Calculated properties

Task: estimate the r2SCAN result for PtPdAgF6 [P4_2nm].
Answer: electrons per atom (filled shells, Ag 4d) 9.9, band centre from the valence band top (filled shells, Ag 4d) -2.11 eV, electrons per atom (filled shells, Pd 4d) 8.8, band centre from the valence band top (filled shells, Pd 4d) -1.57 eV, electrons per atom (filled shells, Pt 5d) 7.6 and band centre from the valence band top (filled shells, Pt 5d) -4.61 eV